DFT-r2SCAN predicts that Au6GaSn (R-3) has a principal EFG component Vzz at the Ga site of -7.91 ×10²¹ V/m², an EFG asymmetry (Ga) of 0.01, a magnitude of e²qQ/h at the Ga site of 32.7 MHz, a frequency of the uppermost Ga NQR line of 16.4 MHz, a principal EFG component Vzz at the Sn site of 15.5 ×10²¹ V/m² and an EFG asymmetry (Sn) of 0.04. DFT-r2SCAN predicts that intermetallic MgHfZr2 (R-3m) has a principal EFG component Vzz at the Mg site of -1.69 ×10²¹ V/m², an EFG asymmetry (Mg) of 0.00, a magnitude of e²qQ/h at the Mg site of 8.12 MHz, a frequency of the uppermost Mg NQR line of 2.44 MHz, a principal EFG component Vzz at the Hf site of 13.6 ×10²¹ V/m² and an EFG asymmetry (Hf) of 0.00. DFT-r2SCAN predicts that intermetallic La3ZnGa3 (C2/m) has a principal EFG component Vzz at the Zn site of 3.91 ×10²¹ V/m², an EFG asymmetry (Zn) of 0.36, a magnitude of e²qQ/h at the Zn site of 11.5 MHz and a frequency of the uppermost Zn NQR line of 3.37 MHz. DFT-r2SCAN gives Ba1 La2 O8 Te1 (P-1) a principal EFG component Vzz at the Ba site of -23.5 ×10²¹ V/m², an EFG asymmetry (Ba) of 0.30, a magnitude of e²qQ/h at the Ba site of 134 MHz, a frequency of the uppermost Ba NQR line of 68.0 MHz, a principal EFG component Vzz at the La site of 9.81 ×10²¹ V/m² and an EFG asymmetry (La) of 0.44. DFT-r2SCAN gives intermetallic Sr3Pd6Sn2 (Im-3m) a principal EFG component Vzz at the Sr site of 8.72 ×10²¹ V/m², an EFG asymmetry (Sr) of 0.00, a magnitude of e²qQ/h at the Sr site of 64.3 MHz, a frequency of the uppermost Sr NQR line of 10.7 MHz, a principal EFG component Vzz at the Pd site of 7.57 ×10²¹ V/m² and an EFG asymmetry (Pd) of 0.86. r2SCAN+rVV10 predicts that Br1 Ga2 I1 Te2 (Cm) has a principal EFG component Vzz at the I site of 65.4 ×10²¹ V/m², an EFG asymmetry (I) of 0.12, a magnitude of e²qQ/h at the I site of 1088 MHz, a frequency of the uppermost I NQR line of 325 MHz, a principal EFG component Vzz at the Br site of 42.0 ×10²¹ V/m² and an EFG asymmetry (Br) of 0.05. DFT-r2SCAN gives scandium ruthenium rhodium boride (ScRuRh2B) (P4/mmm) a principal EFG component Vzz at the Sc site of 0.62 ×10²¹ V/m², an EFG asymmetry (Sc) of 0.00, a magnitude of e²qQ/h at the Sc site of 3.31 MHz, a frequency of the uppermost Sc NQR line of 0.709 MHz, a principal EFG component Vzz at the Ru site of -9.67 ×10²¹ V/m² and an EFG asymmetry (Ru) of 0.00. r2SCAN+U gives strontium zinc nickel fluoride (SrZnNiF6) (P-31c) a principal EFG component Vzz at the F site of -5.76 ×10²¹ V/m² and an EFG asymmetry (F) of 0.39. DFT-r2SCAN predicts that Gd3Ag3Ge2Si (P-62m) has a principal EFG component Vzz at the Gd site of 7.11 ×10²¹ V/m², an EFG asymmetry (Gd) of 0.47, a magnitude of e²qQ/h at the Gd site of 218 MHz, a frequency of the uppermost Gd NQR line of 113 MHz, a principal EFG component Vzz at the Ag site of -0.47 ×10²¹ V/m² and an EFG asymmetry (Ag) of 0.53. r2SCAN+rVV10 predicts that Yb(OH)2Cl (P21/m) has a principal EFG component Vzz at the Cl site of -4.98 ×10²¹ V/m², an EFG asymmetry (Cl) of 0.48, a magnitude of e²qQ/h at the Cl site of 9.83 MHz and a frequency of the uppermost Cl NQR line of 5.10 MHz. DFT-r2SCAN predicts that B2 Ca2 Ge1 O7 (P-421m) has a principal EFG component Vzz at the Ca site of -2.33 ×10²¹ V/m², an EFG asymmetry (Ca) of 0.57, a magnitude of e²qQ/h at the Ca site of 2.30 MHz, a frequency of the uppermost Ca NQR line of 0.476 MHz, a principal EFG component Vzz at the Ge site of 5.36 ×10²¹ V/m² and an EFG asymmetry (Ge) of 0.00. r2SCAN+rVV10 predicts that Cl1 Ga1 O2 Sn1 (P21/m) has a principal EFG component Vzz at the Ga site of -4.16 ×10²¹ V/m², an EFG asymmetry (Ga) of 0.86, a magnitude of e²qQ/h at the Ga site of 17.2 MHz, a frequency of the uppermost Ga NQR line of 9.61 MHz, a principal EFG component Vzz at the Sn site of -18.6 ×10²¹ V/m² and an EFG asymmetry (Sn) of 0.30. DFT-r2SCAN predicts that TiMoCr4 (F-43m) has a principal EFG component Vzz at the Ti site of 0.00 ×10²¹ V/m², a principal EFG component Vzz at the Mo site of 0.00 ×10²¹ V/m², a principal EFG component Vzz at the Cr site of -2.16 ×10²¹ V/m², an EFG asymmetry (Cr) of 0.00, a magnitude of e²qQ/h at the Cr site of 7.82 MHz and a frequency of the uppermost Cr NQR line of 3.91 MHz. DFT-r2SCAN predicts that CrRuPt2 (P4/mmm) has a principal EFG component Vzz at the Cr site of 1.02 ×10²¹ V/m², an EFG asymmetry (Cr) of 0.00, a magnitude of e²qQ/h at the Cr site of 3.71 MHz, a frequency of the uppermost Cr NQR line of 1.86 MHz and an EFG asymmetry (Ru) of 0.00. DFT-r2SCAN gives Cs2K4Be2O5 (C2/m) a principal EFG component Vzz at the Cs site of 14.7 ×10²¹ V/m², an EFG asymmetry (Cs) of 0.84, a magnitude of e²qQ/h at the Cs site of 1.22 MHz, a frequency of the uppermost Cs NQR line of 0.242 MHz, a principal EFG component Vzz at the Be site of 1.21 ×10²¹ V/m² and an EFG asymmetry (Be) of 0.23. DFT-r2SCAN predicts that intermetallic Ca3LaAl8 (P3m1) has a principal EFG component Vzz at the La site of 1.43 ×10²¹ V/m², an EFG asymmetry (La) of 0.00, a magnitude of e²qQ/h at the La site of 7.12 MHz and a frequency of the uppermost La NQR line of 1.52 MHz. DFT-r2SCAN predicts that YbCo2 (Fd-3m) has a principal EFG component Vzz at the Yb site of 0.00 ×10²¹ V/m², a principal EFG component Vzz at the Co site of -1.57 ×10²¹ V/m², an EFG asymmetry (Co) of 0.00, a magnitude of e²qQ/h at the Co site of 16.0 MHz and a frequency of the uppermost Co NQR line of 3.42 MHz. DFT-r2SCAN gives VMnPd4 (Pmmm) a principal EFG component Vzz at the V site of 2.99 ×10²¹ V/m², an EFG asymmetry (V) of 0.46, a magnitude of e²qQ/h at the V site of 3.75 MHz, a frequency of the uppermost V NQR line of 0.787 MHz, a principal EFG component Vzz at the Mn site of 2.43 ×10²¹ V/m² and an EFG asymmetry (Mn) of 0.59. DFT-r2SCAN gives erbium cobalt germanide (ErCoGe) (Pnma) a principal EFG component Vzz at the Co site of -5.69 ×10²¹ V/m², an EFG asymmetry (Co) of 0.71, a magnitude of e²qQ/h at the Co site of 57.8 MHz, a frequency of the uppermost Co NQR line of 11.7 MHz, a principal EFG component Vzz at the Ge site of -4.05 ×10²¹ V/m² and an EFG asymmetry (Ge) of 0.62. DFT-r2SCAN gives Ba1 F1 O4 Re1 (C2/m) a principal EFG component Vzz at the Ba site of -9.10 ×10²¹ V/m², an EFG asymmetry (Ba) of 0.14, a magnitude of e²qQ/h at the Ba site of 51.9 MHz, a frequency of the uppermost Ba NQR line of 26.0 MHz, a principal EFG component Vzz at the Re site of 21.6 ×10²¹ V/m² and an EFG asymmetry (Re) of 0.47. DFT-r2SCAN gives tantalum oxide (Ta2O5) (Cmcm) a principal EFG component Vzz at the Ta site of -9.30 ×10²¹ V/m², an EFG asymmetry (Ta) of 0.46, a magnitude of e²qQ/h at the Ta site of 713 MHz and a frequency of the uppermost Ta NQR line of 149 MHz. DFT-r2SCAN predicts that intermetallic EuPdPtAl2 (P4/nmm) has a principal EFG component Vzz at the Eu site of 5.32 ×10²¹ V/m², an EFG asymmetry (Eu) of 0.05, a magnitude of e²qQ/h at the Eu site of 116 MHz, a frequency of the uppermost Eu NQR line of 34.8 MHz, a principal EFG component Vzz at the Pd site of 7.45 ×10²¹ V/m² and an EFG asymmetry (Pd) of 0.12. r2SCAN+rVV10 gives Ag1 Ge1 La3 Te7 (P63) a principal EFG component Vzz at the Ge site of -1.68 ×10²¹ V/m², an EFG asymmetry (Ge) of 0.00, a magnitude of e²qQ/h at the Ge site of 7.96 MHz and a frequency of the uppermost Ge NQR line of 1.33 MHz. r2SCAN+rVV10 predicts that Ba6PSe4 (Cmcm) has a principal EFG component Vzz at the P site of -3.32 ×10²¹ V/m² and an EFG asymmetry (P) of 0.96. DFT-r2SCAN gives intermetallic MgZr2Al3 (R-3m) a principal EFG component Vzz at the Mg site of 0.45 ×10²¹ V/m², an EFG asymmetry (Mg) of 0.00, a magnitude of e²qQ/h at the Mg site of 2.18 MHz, a frequency of the uppermost Mg NQR line of 0.654 MHz, a principal EFG component Vzz at the Zr site of -1.29 ×10²¹ V/m² and an EFG asymmetry (Zr) of 0.00. DFT-r2SCAN predicts that zirconium iridium boride (ZrIr3B2) (P6/mmm) has a principal EFG component Vzz at the Zr site of -4.80 ×10²¹ V/m², an EFG asymmetry (Zr) of 0.00, a magnitude of e²qQ/h at the Zr site of 20.4 MHz, a frequency of the uppermost Zr NQR line of 6.13 MHz and an EFG asymmetry (B) of 0.00. r2SCAN+U gives thallium calcium chromium fluoride (TlCaCrF6) (Imma) a principal EFG component Vzz at the Tl site of 3.49 ×10²¹ V/m², an EFG asymmetry (Tl) of 0.35, a principal EFG component Vzz at the Ca site of 4.71 ×10²¹ V/m², an EFG asymmetry (Ca) of 0.95, a magnitude of e²qQ/h at the Ca site of 4.65 MHz and a frequency of the uppermost Ca NQR line of 0.898 MHz. DFT-r2SCAN predicts that C1 N2 O2 Y6 (C2/m) has a principal EFG component Vzz at the N site of -0.57 ×10²¹ V/m², an EFG asymmetry (N) of 0.54, a magnitude of e²qQ/h at the N site of 0.280 MHz and a frequency of the uppermost N NQR line of 0.248 MHz. DFT-r2SCAN gives sodium strontium osmium oxide (NaSr3OsO6) (R-3c) a principal EFG component Vzz at the Na site of -1.62 ×10²¹ V/m², an EFG asymmetry (Na) of 0.00, a magnitude of e²qQ/h at the Na site of 4.07 MHz, a frequency of the uppermost Na NQR line of 2.04 MHz, a principal EFG component Vzz at the Sr site of -5.96 ×10²¹ V/m² and an EFG asymmetry (Sr) of 0.27. r2SCAN+rVV10 gives intermetallic PdPtBi6 (R-3) a principal EFG component Vzz at the Pd site of 2.49 ×10²¹ V/m², an EFG asymmetry (Pd) of 0.00, a magnitude of e²qQ/h at the Pd site of 39.8 MHz, a frequency of the uppermost Pd NQR line of 11.9 MHz, a principal EFG component Vzz at the Bi site of -21.3 ×10²¹ V/m² and an EFG asymmetry (Bi) of 0.49. DFT-r2SCAN gives rubidium aluminum fluoride (Rb3AlF6) (C2/m) a principal EFG component Vzz at the Al site of -0.033 ×10²¹ V/m², an EFG asymmetry (Al) of 0.20, a magnitude of e²qQ/h at the Al site of 0.115 MHz and a frequency of the uppermost Al NQR line of 0.034 MHz. DFT-r2SCAN gives lanthanum nickel palladium phosphide (La2Ni4PdP3) (P-4m2) a principal EFG component Vzz at the La site of -1.34 ×10²¹ V/m², an EFG asymmetry (La) of 0.65, a magnitude of e²qQ/h at the La site of 6.68 MHz and a frequency of the uppermost La NQR line of 1.37 MHz.